Calculated properties

r²SCAN gives a neutral Ag vacancy in Ag2MgSnS4 in P-42m (Ag-rich) an E$_f$ (unrelaxed) of 1.29 eV. r²SCAN gives neutral V$_{\mathrm{Zn}}$ in La$_3$Ni$_3$Zn in Cmcm (zinc chemical potential at its upper limit) (remark: ends as Ni on Zn's site beside a vacancy of Ni) an E$_f$ (unrelaxed) of 1.83 eV and a net magnetic moment change Δμ of 0.0 μ_B. r²SCAN predicts that neutral V$_{\mathrm{Sn}}$ in Ruddlesden-Popper barium orthostannate in I4/mmm (tin chemical potential at its upper limit) has an E$_f$ (unrelaxed) of 12.09 eV.